Mg19SbCN9S2 in P63/mmc was studied in HSE06, where its computed least direct gap equals 1.54 eV. Within HSE06, triclinic In$_{2}$MgS$_{4}$ in No. 2 is found to have a computed least direct gap of 2.79 eV and a computed band gap with spin-orbit coupling of 2.66 eV. rhombohedral BaK$_{2}$O$_{8}$S$_{2}$ in No. 166 was studied in r2SCAN, where its computed least direct gap equals 6.73 eV. Within HSE06, KLiMnBr6 in P312 is found to have a computed least direct gap of 1.43 eV. tetragonal Ba$_{5}$Bi$_{3}$Cl in No. 140 was studied in r2SCAN+rVV10, where its computed least direct gap equals 0.60 eV and its computed band gap with spin-orbit coupling equals 0.27 eV. triclinic AlGaMgSeTe$_{3}$ in No. 1 was studied in HSE06, where its computed least direct gap equals 2.58 eV, its computed band gap with spin-orbit coupling equals 2.16 eV and its computed least direct gap with spin-orbit coupling equals 2.35 eV. trigonal FGaO in No. 147 was studied in HSE06, where its computed least direct gap equals 5.52 eV and its computed band gap with spin-orbit coupling equals 5.45 eV. monoclinic HIrS$_{2}$ in No. 11 was studied in HSE06, where its computed least direct gap equals 2.48 eV, its computed band gap with spin-orbit coupling equals 2.35 eV and its computed least direct gap with spin-orbit coupling equals 2.49 eV. pyrite-type MnSe2 in Pa-3 (on the r2SCAN structure) was studied in B3LYP, where its computed least direct gap equals 2.17 eV. hexagonal F$_{3}$Sc in No. 191 was studied in HSE06, where its computed least direct gap equals 9.16 eV and its computed band gap with spin-orbit coupling equals 8.79 eV. rhombohedral Ho$_{3}$S$_{8}$Tl$_{3}$U in No. 166 was studied in r2SCAN+rVV10 (remark: 4f levels left out), where its computed least direct gap equals 0.95 eV. Within HSE06, tetragonal Na$_{4}$Se$_{4}$V in No. 137 is found to have a computed least direct gap of 1.65 eV.